First-principles data

formula & symmetry & case & theory & result \\
\hline
CaRh$_{3}$As$_{2}$ & C2/m & - & r2SCAN & theoretical band gap 0.00 eV \\
AgAlO2 & R3m & - & r2SCAN & gap slope with pressure 18.0 meV/GPa; theoretical gap slope with log volume -3.05 eV; theoretical least direct gap slope with log volume -4.93 eV; hydrostatic bulk modulus 170 GPa \\
MoSi2-type TaNi$_{2}$ & - & 4f core orbital of tantalum, reference: tantalum, in space group 229 & r2SCAN & binding energy from the Fermi level 22.88 eV; binding energy shift 1.28 eV; initial state part of the shift 1.13 eV; screening part of the shift 0.15 eV \\
Zr$_{2}$MnPd & P4/mmm & - & r2SCAN & resistivity times mean free path along worst axis 17.1 ×10⁻¹⁶ Ω m²; spin polarisation of current 34 % \\
CuGa$_{2}$PSe$_{2}$ & I$\bar{4}$m2 & constrained to the CuGa$_{2}$AsSe$_{2}$ lattice & HSE06 & theoretical smallest direct gap 1.125 eV; median energy of the optical transitions 5.261 eV \\
La$_{2}$CuAl$_{7}$ & P4mm & - & r2SCAN & interband ε2 (0.5 eV) 96; interband ε2 (0.75 eV) 51; interband ε2 (1 eV) 50; interband ε2 (1.25 eV) 40; interband ε2 (1.5 eV) 31; interband ε2 (2 eV) 28 \\
Rh$_{4}$Ge$_{3}$P & Pm & - & r2SCAN & mean Bader basin volume (Rh) 15.9 Å³; mean Bader basin volume (Ge) 13.6 Å³; mean Bader basin volume (P) 13.9 Å³ \\
film of Pnma PbCl$_{2}$(100) on Fm$\bar{3}$m BaSe(100) & - & - & r²SCAN+rVV10 with HSE06 band edges & valence offset (film less substrate) -0.93 eV \\
KMgAs & P4/nmm & - & GW (G0W0@r²SCAN) & theoretical band gap 2.52 eV \\
Fm$\bar{3}$m SrO(100) covered by P4/nmm LiOH(001) & - & - & r²SCAN+rVV10 & work of separation 0.799 J/m²; shortest distance across 1.63 Å; interface dipole -0.648 eV \\
NiAlSb & F$\bar{4}$3m & - & HSE06 & bulk modulus 115 GPa \\
Ca$_{2}$Mg & Cmcm & - & r2SCAN & permittivity at 633 nm (ε1) -6.8; permittivity at 633 nm (ε2) 7.9 \\